| Formula | Symmetry | Case | Theory | Remark | Result |
|---|---|---|---|---|---|
| nickel niobate | #136 | - | r²SCAN+U | has imaginary modes | largest imaginary phonon frequency -101 cm^-1; largest phonon frequency in the Brillouin zone 857 cm^-1 |
| AlAsGaP | #160 | - | r²SCAN | - | elastic stiffness constant C$_{11}$ 156 GPa; elastic stiffness constant C$_{12}$ 47.3 GPa; elastic stiffness constant C$_{13}$ 38.1 GPa; elastic stiffness constant C$_{33}$ 167 GPa; elastic stiffness constant C$_{44}$ 44.2 GPa; elastic stiffness constant C$_{14}$ -13.6 GPa |
| UNp2O6 | Immm | - | r²SCAN+U | - | energy above hull (E$_{hull}$) 3 meV/atom; ρ 11.04 g/cm³ |
| Ca$_2$GaIn$_9$ (0 0 1) | #123 | 2 In termination above Ca | r²SCAN | - | workfunction 4.13 eV |
| rock-salt ThGe(100) on a hexagonal NbB$_2$(10$\bar{1}$1) substrate | - | - | r²SCAN+rVV10 | - | work of separation W$_{sep}$ 2.67 J m⁻²; shortest interatomic distance across the interface 2.41 angstrom; contact potential V$_c$ -0.629 eV |
| Al$_2$BaO$_7$Sb$_2$ | #155 | absolute temperature 300 K | r²SCAN | - | cubic force at classical thermal amplitudes (% of harmonic) 16; percent of heat-carrying phonon scattering due to four-phonon processes 15; coherences' conductivity κ$_C$ as a percentage of total lattice thermal conductivity 6 |
| CdMgSe$_6$Zn$_4$ | #156 | uniaxial strain ε = -0.75% along [1$\bar{1}$00] | PET-OMat-S+D3(BJ) (machine-learned potential) | - | energy relative to the unstrained structure 0.259 meV/atom; uniaxial normal stress (compression negative) -0.456 GPa |
| VB3 | R-3m | - | r²SCAN | - | bulk elastic modulus 277 GPa |